Simulation summary

Crystal & Space group & Theory & Remark & Net magnetic moment [μB per formula unit] \\
\hline
Cu₃TaS₄ & I-42m, No. 121 & r2SCAN & - & 0.00 \\
Y₃Cu₄Ge₄ & Immm, No. 71 & r2SCAN & - & 0.00 \\
MnGa₄ & Im-3m, No. 229 & r2SCAN & - & 0.00 \\
Fe₂Co₃Pt₃ & R-3m, No. 166 & PW91 & another spin order may be lower & 12.31 \\
Sr3Ag4Te & R-3m & r2SCAN+rVV10 & - & 0.00 \\
HfSn₂O₆ & P4₂/mnm, No. 136 & r2SCAN & - & 0.00 \\
ScIr₃Si₇ & R-3c, No. 167 & r2SCAN & - & 0.00 \\
Cs₂CaH₄ & I4/mmm, No. 139 & r2SCAN+rVV10 & - & 0.00 \\
Tl₂CoI₄ & P2₁, No. 4 & r2SCAN+U+rVV10 & - & 0.00 \\
KNiP3O9 & R3 & r2SCAN & - & 2.00 \\
LuI₂ & P-3m1, No. 164 & r2SCAN+rVV10 & - & 0.00 \\
rutile NiF₂ & P4₂/mnm, No. 136 & r2SCAN & not the ground state & 2.00 \\
Hf₂Zr₃N₆ & P-3m1, No. 164 & r2SCAN & - & 0.00 \\
CsI4 & I4/mmm & r2SCAN+rVV10 & - & 0.00 \\
SrAl₂O₄ & Pnma, No. 62 & r2SCAN & - & 0.00 \\
SrCa₃CdO₅ & Cm, No. 8 & r2SCAN & - & 0.00 \\
Cd₂SBr₂ & R-3m, No. 166 & HSE06+D3 & - & 0.00 \\
KTl₂Cu₂F₇ & I4/mmm, No. 139 & r2SCAN & - & 0.00 \\
La₂TiVO₆ & Fm-3m, No. 225 & WC & another spin order may be lower & 1.62 \\
Mo₄Mn₃ & P6/mmm, No. 191 & r2SCAN & - & 0.00 \\
Cu2CdSiSe4 & Pmn21 & HSE06+D3 & - & 0.00 \\
LiUSiO₅ & Pnma, No. 62 & r2SCAN & - & 0.00 \\
WNi3P4 & P-1 & r2SCAN+rVV10 & - & 0.00 \\
Y₂Cr₃O₁₂ & C2, No. 5 & r2SCAN+U & - & 0.00 \\